First-principles data

With Boltzmann equation in r2SCAN, we obtain for monoclinic SrCa3Sn4O12 (space group Pm, no. 6) an off-diagonal share of the lattice thermal conductivity at 300 K from r2SCAN Boltzmann transport of 11.70 %, a r2SCAN Boltzmann-transport lattice thermal conductivity anisotropy (highest/lowest direction) at 300 K of 1.03, a lattice thermal conductivity along the least conductive direction at 300 K (BTE, r2SCAN) of 5.01 W/(m K), an average relative linewidth ⟨Γ/ω⟩ at 300 K from the r2SCAN phonon Boltzmann equation of 2.26 % and a r2SCAN direction-averaged lattice thermal conductivity κL at 300 K of 5.11 W/(m K).
Calculations on rhombohedral Sr2AsCl (space group R-3m, no. 166) with Boltzmann equation in r2SCAN+rVV10 yield an off-diagonal share of the lattice thermal conductivity at 300 K from r2SCAN Boltzmann transport of 4.60 %, a ratio of the largest to the smallest principal lattice thermal conductivity at 300 K in r2SCAN with van der Waals interactions of 1.73, a smallest principal value of the lattice thermal conductivity tensor at 300 K from r²SCAN with van der Waals interactions of 1.21 W/(m K), a mode-averaged phonon linewidth normalized by frequency at 300 K in r2SCAN with van der Waals corrections of 3.3 % and an average lattice thermal conductivity at 300 K from the Boltzmann transport equation with r2SCAN of 1.79 W/(m K).
With Boltzmann equation in r2SCAN, we obtain for monoclinic Ca2FeSbO6 (space group P21/m, no. 11) an off-diagonal share of the lattice thermal conductivity at 300 K from r2SCAN Boltzmann transport of 13.38 % and an average relative linewidth ⟨Γ/ω⟩ at 300 K from the r2SCAN phonon Boltzmann equation of 2.46 %.
With Boltzmann equation in r2SCAN, we obtain for tetragonal CaB2C2 (space group I4/mcm, no. 140) an off-diagonal share of the lattice thermal conductivity at 300 K from r2SCAN Boltzmann transport of 1.00 %, a r2SCAN Boltzmann-transport lattice thermal conductivity anisotropy (highest/lowest direction) at 300 K of 3.15, a lattice thermal conductivity along the least conductive direction at 300 K (BTE, r2SCAN) of 14.42 W/(m K), a mean fractional phonon linewidth ⟨Γ/ω⟩ at T = 300 K from r²SCAN of 0.5 % and a r2SCAN direction-averaged lattice thermal conductivity κL at 300 K of 35.07 W/(m K).
Calculations on Sr6HfSe8 (space group Fm-3m) with Boltzmann equation in r2SCAN yield an off-diagonal share of the lattice thermal conductivity at 300 K from r2SCAN Boltzmann transport of 7.66 %, a r2SCAN Boltzmann-transport lattice thermal conductivity anisotropy (highest/lowest direction) at 300 K of 1.00, a lattice thermal conductivity along the least conductive direction at 300 K (BTE, r2SCAN) of 3.34 W/(m K), an average relative linewidth ⟨Γ/ω⟩ at 300 K from the r2SCAN phonon Boltzmann equation of 1.06 %, an average lattice thermal conductivity at 300 K from the Boltzmann transport equation with r2SCAN of 3.34 W/(m K) and a mean phonon thermal conductivity κph at 300 K and 20 nm grain size calculated with the r2SCAN functional of 1.61 W/(m K).
With Boltzmann equation in r2SCAN, we obtain for monoclinic InGaSnO5 (space group P2/m, no. 10) an off-diagonal share of the lattice thermal conductivity at 300 K from r2SCAN Boltzmann transport of 2.93 %, a r2SCAN Boltzmann-transport lattice thermal conductivity anisotropy (highest/lowest direction) at 300 K of 3.38, a lattice thermal conductivity along the least conductive direction at 300 K (BTE, r2SCAN) of 7.18 W/(m K), an average relative linewidth ⟨Γ/ω⟩ at 300 K from the r2SCAN phonon Boltzmann equation of 1.01 % and an average lattice thermal conductivity at 300 K from the Boltzmann transport equation with r2SCAN of 14.01 W/(m K).